compound; space group; case; method; remark; result
La8P3Se4F; R-3m; -; r2SCAN+rVV10; -; "mean Bader basin volume (La) 23.5 Å³; mean Bader basin volume (P) 31.3 Å³; mean Bader basin volume (Se) 32.8 Å³; mean Bader basin volume (F) 16.7 Å³"
O8 Ru3 W1; Immm; -; HISS; doubtful: the cell and its end members may not have kept one structure; energy of mixing from RuO2 and WO2 in the P42/mnm structure -182.3 meV/atom
calcium fluorotitanate (CaTiF6); Fm-3m; F 1s, reference: LiF, in space group 225; r²SCAN; -; "binding energy shift -0.38 eV; initial state part of the shift 0.38 eV; screening part of the shift -0.76 eV"
Ag2 As1 Cu1 S4; I-4; -; r²SCAN; -; "largest longitudinal e 0.39 C/m²; size of hydrostatic d 0.0 pC/N; largest clamped film e31f 0.53 C/m²"
Se1 Te1; P4/nmm; -; r2SCAN+rVV10; -; "least plasma energy over polarisations 1.91 eV; ratio of the second-greatest to the greatest of the three principal plasma energies 1; share of sunlight that a flat surface absorbs 27 %; transmittance of daylight through a film 10 nm thick 40 %; plasmonic quality −ε1/ε2 at 633 nm 0.44; reflectance at 633 nm 72 %"
Be2 Cl8 Cs1 Mn1; P-1; -; r2SCAN+U+rVV10; -; site moments (Mn) 3.90 μB
KYW (KYW2O8); C2/c; (22-1) face, top layer a half-occupied layer of O, then O, KWO, a half-occupied layer of O and YO, from the bulk band edges; HSE; -; surface ionization energy 8.70 eV
Sr3Au4P2; C2/m; -; r²SCAN; -; states at the Fermi level 0.17 per eV per atom
H2 K2 S1 Se1; P-1; -; HSE; -; theoretical band gap 4.08 eV
ZnIn2TeS3; P2/m; -; r2SCAN+rVV10; -; "electrons per atom (filled shells, Zn 3d) 10; band centre from the valence band top (filled shells, Zn 3d) -6.49 eV; electrons per atom (filled shells, In 5s) 1.0; band centre from the valence band top (filled shells, In 5s) -6.39 eV; electrons per atom (filled shells, In 5p) 1.6; electrons per atom (filled shells, Te 5s) 1.8"
magnesium thioindate (MgIn2S4); Fd-3m; at 600 K; r²SCAN; -; "frequency below which heat is carried in 100 nm grains (50%) 50 cm-1; frequency below which heat is carried in 100 nm grains (90%) 157 cm-1"
Hf1 O8 Si1 Ti2; Cmm2; at 6 GPa; PBEsol0; -; theoretical band gap 4.14 eV